r²SCAN+rVV10 predicts that Sc3Te4 [C2/m] has a total magnetic moment per atom of 0.00 μB per atom.